Simulation summary

At the PBEsol level, Cs4Pb2Cl4IBr3 (space group #38) shows a volume of the conventional unit cell of 1136 Å³ and a number of atoms in the cell of 28.
At the HSEsol level, Ba2SrTeO6 (space group #148) shows a volume of the conventional unit cell (hexagonal axes) of 461.4 Å³, a number of formula units Z of 3 and a volume per atom of 15.38 Å³.
At the r2SCAN level, TiBeSi (space group P-6m2) shows a volume of the conventional unit cell (3 atoms) of 37.83 Å³ and a volume per atom of 12.61 Å³.
At the r2SCAN level, FeTa3N6 (space group #38) shows a volume of the conventional unit cell (Z = 4) of 461.2 Å³.
According to MACE-MPA-0 (machine-learned potential), PdNi3 (space group #47) has a volume of the conventional unit cell (4 atoms) of 48.55 Å³.
At the r2SCAN level, Ca2Zn3Ga (space group #69) shows a volume of the conventional unit cell of 1025 Å³ and a number of formula units Z of 8.
According to r2SCAN, HfMo2Mn9 (space group #8) has a volume of the conventional unit cell of 335.8 Å³ and a number of atoms in the cell of 24.
At the r2SCAN+D3(BJ)-ATM level, VIr2 (space group #141) shows a volume of the conventional unit cell (24 atoms) of 330.1 Å³.